First-principles data

The (10-11) surface plane of Ni2Sn3 (R-3c) (10.5 Å thin film) was studied in EV93, where its work function equals 3.7 eV. CaLa2Ni8Pt (R-3m) was studied in r²SCAN, where its electron occupation of the 5d subshell per platinum atom equals 8.9 and its EF-referenced center of mass of the occupied Pt 5d partial DOS equals -3.92 eV. CaLaCu2Si4 (Amm2) was studied in HSE06, where its mean atomic volume equals 18 Å³/atom. Within r2SCAN with HSE06 band edges, a nickel substitutional on barium in B8 BaO (in the growth regime where the defect forms most readily) is found to have a defect formation energy ΔHD,q (q = +1, EF = EV) of 0.60 eV, a defect formation energy ΔHD,q (q = 0, EF = EV) of 1.87 eV, a defect formation energy ΔHD,q (q = -1, EF = EV) of 4.12 eV and a defect formation energy ΔHD,q (q = -2, EF = EV) of 7.52 eV. A hydrogen interstitial defect paired with an oxygen vacancy defect in GaInO4Zn (P2/m) (ordered mixed crystal) was studied in HSE06 (remark: v_O–H_i(+3) may not be converged), where its association energy for Vac_O[+2] + H_i[+1] ⇌ (Vac_O-H_i)[+3] (isolated defects minus complex) equals -0.32 eV. Cl5GeRb (Imm2) was studied in r2SCAN+rVV10, where its Ge–Cl nearest-neighbor distance equals 2.17 Å and its Rb–Cl nearest-neighbor distance equals 3.28 Å. Zr4SnC2As (P-6m2) was studied in r²SCAN, where its formation energy from the elements equals -1.0 eV per atom. MoP4TaZr2 (Pmm2) (lattice parameters set to TaNb2MoP4 values) was studied in r²SCAN, where its electron-phonon interaction constant lambda equals 0.536 and its electronic mean free path ℓ at 300 K equals 3.295 nm. the interface between Hf3Si2 and ZnSe(110) was studied in r2SCAN with HSE06 band edges (remark: this method failed a lab check: a barrier's change between two contacts on one III–V crystal; this method failed a lab check: a barrier's change between two nitrides or other such compounds on Si or Ge), where its n-type Schottky barrier height equals 0.64 eV and its p-type Schottky barrier height equals 1.65 eV. H2O4PTl (P-1) was studied in r²SCAN, where its H–O nearest-neighbor distance equals 1.01 Å, its P–O nearest-neighbor distance equals 1.51 Å and its Tl–O nearest-neighbor distance equals 2.67 Å. Within r²SCAN, Au4GeSr5 (P4/mmm) is found to have a (ρλ)_max (worst transport axis) of 36.1 ×10⁻¹⁶ Ω m². Within r²SCAN, Pd6PtAg2 (C2/m) is found to have a (ρλ)_max (worst transport axis) of 11.9 ×10⁻¹⁶ Ω m² and a spin polarisation of the current of 20 %. YTiGe (P4/nmm) was studied in r²SCAN, where its elastic modulus c11 equals 150 GPa, its elastic modulus c12 equals 81.0 GPa, its elastic modulus c13 equals 46.6 GPa, its elastic modulus c33 equals 176 GPa, its elastic modulus c44 equals 61.5 GPa and its elastic modulus c66 equals 95.5 GPa. Ba2CaF6 (Immm) was studied in r²SCAN, where its mean atomic volume equals 18 Å³/atom. Within SG4, the (11-20) surface plane of PRbZn (P-6m2) (6.1 Å thin film) is found to have a surface electron affinity of 2.3 eV. Within r2SCAN + SOC, MnRu2Ti3 (P4/mmm) is found to have an orbital moment of Ru for c-axis magnetisation of 0.005 μ_B and a Ru orbital moment for magnetization along the a axis of 0.004 μ_B. cubic F2Sr (Fm-3m) was studied in r²SCAN, where its electron Fröhlich parameter αe equals 3.82, its binding energy of the electron polaron equals 194 meV, its polaron effective mass m*p (electron) equals 1.3 m_0, its valence-band Fröhlich constant equals 9.52 and its mean energy of the longitudinal polar phonons equals 48 meV. Hf4AlP (I422) was studied in r²SCAN, where its plasma frequency equals 2.87 eV, its root-mean-square Fermi velocity equals 4.23 ×10⁵ m/s, its interconnect figure of merit ρλ equals 26.5 ×10⁻¹⁶ Ω m², its minimum plasma frequency equals 2.54 eV, its Drude plasma energy (maximum over directions) equals 3.42 eV and its ρ0λ along the best axis equals 18.3 ×10⁻¹⁶ Ω m². Within r2SCAN+rVV10, AuI6Rb (P-1) is found to have an electron effective mass at 5° from [10−1] of 0.53 m_0, an electron effective mass at 9° from the b axis of 0.81 m_0 and an electron effective mass at 24° from [111] of 8.2 m_0. CNbRuV (P-3m1) was studied in MACE-MPA-0 (machine-learned potential), where its lowest zone-centre optic mode frequency (negative when imaginary) equals 48.73 1/cm. Within r²SCAN, La4Au2N (I4/mmm) is found to have a mean atomic volume of 28 Å³/atom. Ir2NbV (P4/mmm) was studied in r²SCAN, where its V–Ir nearest-neighbor distance equals 2.61 Å and its shortest Nb–Nb bond length equals 2.83 Å. Within r²SCAN, Co3NiSi8 (Pm-3m) is found to have a mean linear thermal expansivity at 1000 K of 9.7 10⁻⁶/K and a mean linear thermal expansivity at 1300 K of 9.8 10⁻⁶/K. Within r2SCAN+rVV10, Y6Ni2Cu (Immm) is found to have a crystal density of 5.52 g/cc, a ΔE vs. competing phases of 31 meV atom⁻¹, a crystal binding energy relative to isolated atoms of 4.64 eV per atom and a D(EF) of 0.85 per eV per atom.